compound, symmetry, functional, result
Au6Ba12N, R-3, r²SCAN, mean Bader charge (Ba) 1.05 e; mean Bader charge (Au) -1.78 e; mean Bader charge (N) -1.89 e
C11b MoSi2, -, r²SCAN, mean Bader charge (Mo) 0.16 e; mean Bader charge (Si) -0.08 e
Ti5Nb3, Pmm2, r²SCAN, mean Bader charge (Ti) 0.45 e; mean Bader charge (Nb) -0.76 e
NpRbCsS3, C2/c, r2SCAN+rVV10, mean Bader charge (Cs) 0.83 e; mean Bader charge (Rb) 0.80 e; mean Bader charge (Np) 1.97 e; mean Bader charge (S) -1.20 e
SnSbSe3, R3m, r2SCAN+rVV10, mean Bader charge (Sn) 1.05 e; mean Bader charge (Sb) 0.97 e; mean Bader charge (Se) -0.67 e
Pd3CuZn, Cmcm, r²SCAN, mean Bader charge (Pd) -0.26 e; mean Bader charge (Cu) 0.24 e; mean Bader charge (Zn) 0.53 e
GaPO4, R-3, r²SCAN, mean Bader charge (Ga) 2.09 e; mean Bader charge (P) 3.93 e; mean Bader charge (O) -1.50 e
Mg4Ca8Ba, I4/mmm, r²SCAN, mean Bader charge (Ba) 0.95 e; mean Bader charge (Ca) 0.90 e; mean Bader charge (Mg) -2.01 e
AuIr4La2Ge3, P-4m2, r²SCAN, mean Bader charge (La) 1.67 e; mean Bader charge (Ir) -0.95 e; mean Bader charge (Au) -0.46 e; mean Bader charge (Ge) 0.30 e
Ni2Ge, P21/m, r²SCAN, mean Bader charge (Ni) -0.05 e; mean Bader charge (Ge) 0.11 e
CrAc2TeO8, P-1, r²SCAN, mean Bader charge (Cr) 2.01 e; mean Bader charge (Ac) 2.35 e; mean Bader charge (Te) 3.40 e; mean Bader charge (O) -1.26 e
Pt7Ni4Cr, P-1, r²SCAN, mean Bader charge (Cr) 1.15 e; mean Bader charge (Ni) 0.41 e; mean Bader charge (Pt) -0.40 e
Al5Pd, I4/mcm, r²SCAN, mean Bader charge (Pd) -4.01 e; mean Bader charge (Al) 0.80 e
Hf2NiIr, P21/m, r²SCAN, mean Bader charge (Hf) 1.63 e; mean Bader charge (Ni) -1.11 e; mean Bader charge (Ir) -2.16 e
Ag5SbS6, C2/m, r²SCAN, mean Bader charge (Ag) 0.54 e; mean Bader charge (Sb) 1.63 e; mean Bader charge (S) -0.72 e
Ti5FeRh6, Immm, r²SCAN, mean Bader charge (Ti) 1.47 e; mean Bader charge (Fe) 0.16 e; mean Bader charge (Rh) -1.26 e
ZrPTe, Immm, r²SCAN, mean Bader charge (Zr) 1.73 e; mean Bader charge (P) -0.93 e; mean Bader charge (Te) -0.80 e
C14H12F2N4O4, Cc, r2SCAN+rVV10, mean Bader charge (C) 0.68 e; mean Bader charge (H) 0.16 e; mean Bader charge (O) -1.19 e; mean Bader charge (N) -1.31 e; mean Bader charge (F) -0.69 e
Mo5KO13, P21, r2SCAN+U, mean Bader charge (K) 0.90 e; mean Bader charge (Mo) 2.68 e; mean Bader charge (O) -1.10 e
SrB2F8, C2/m, r²SCAN, mean Bader charge (Sr) 1.80 e; mean Bader charge (B) 2.52 e; mean Bader charge (F) -0.85 e
Ag3Gd2CsTe5, Cmcm, r2SCAN+rVV10, mean Bader charge (Cs) 0.77 e; mean Bader charge (Ag) 0.11 e; mean Bader charge (Gd) 1.75 e; mean Bader charge (Te) -0.92 e
In3PtMg3Ge2, P-62m, r²SCAN, mean Bader charge (Mg) 1.59 e; mean Bader charge (Pt) -2.10 e; mean Bader charge (In) 0.21 e; mean Bader charge (Ge) -1.64 e
Ca2MgIn6, P-3m1, r²SCAN, mean Bader charge (Ca) 1.37 e; mean Bader charge (Mg) 1.43 e; mean Bader charge (In) -0.69 e
α-UNa3O4, -, r2SCAN+U, mean Bader charge (Na) 0.87 e; mean Bader charge (U) 2.71 e; mean Bader charge (O) -1.33 e
La2Rh2Zn, C2/c, r²SCAN, mean Bader charge (La) 1.30 e; mean Bader charge (Rh) -1.20 e; mean Bader charge (Zn) -0.19 e
DyCu2In, Fm-3m, r²SCAN, mean Bader charge (Dy) 1.45 e; mean Bader charge (Cu) -0.62 e; mean Bader charge (In) -0.21 e
inverse Heusler RhFe2Si, -, r²SCAN, mean Bader charge (Fe) 0.31 e; mean Bader charge (Rh) -0.94 e; mean Bader charge (Si) 0.32 e
Mo2V5Ta, I4/mmm, r²SCAN, mean Bader charge (Ta) -0.26 e; mean Bader charge (V) 0.40 e; mean Bader charge (Mo) -0.86 e
Ni3W4Y2C3, C2/c, r²SCAN, mean Bader charge (Y) 1.69 e; mean Bader charge (W) 0.95 e; mean Bader charge (Ni) -0.71 e; mean Bader charge (C) -1.69 e
GaEuGe, P63/mmc, r²SCAN, mean Bader charge (Eu) 1.29 e; mean Bader charge (Ga) -0.29 e; mean Bader charge (Ge) -1.00 e
CaRh4Zn8, I4/mmm, r²SCAN, mean Bader charge (Ca) 1.40 e; mean Bader charge (Rh) -0.77 e; mean Bader charge (Zn) 0.21 e
Ni4Nb4Si7, I4/mmm, r²SCAN, mean Bader charge (Nb) 0.98 e; mean Bader charge (Ni) -0.62 e; mean Bader charge (Si) -0.20 e